First-principles data

r2SCAN+rVV10 run on MnRb2Te2 [Ibam] finished: isochoric specific heat at 298 K = 0.254 J/(g K)
r2SCAN meta-GGA run on Zn3TmP3 [P6_3/mmc] finished: electron density of states mass = 2.9 m_e, effective density of conduction states at 300 K = 1.2e+20 per cm³, distance to the next conduction band = 0.00 eV, hole mass = 0.44 m_e, hole density of states mass = 0.73 m_e, effective density of valence states at 300 K = 1.6e+19 per cm³
r2SCAN meta-GGA run on Ag2Sr [P6/mmm] finished: states at the Fermi level per eV per atom of its element (Sr 4d) = 0.45, states at the Fermi level per eV per atom of its element (Ag 4d) = 0.025
r2SCAN meta-GGA run on zirconium thallium carbide MAX phase, (10-11) surface plane, Zr termination above C and, on the other side, Tl termination above Zr and C finished: mean surface energy = 1.83 J/m², mean tensile surface stress averaged over directions = 1.9 N/m